First-principles data

At the r²SCAN level, orthorhombic Pt5Cu2Ga (space group Pbam, no. 55) shows a N(E_F) of 0.56 per eV per atom.

According to r²SCAN, orthorhombic V3W (space group Immm, no. 71) has a N(E_F) of 1.27 per eV per atom.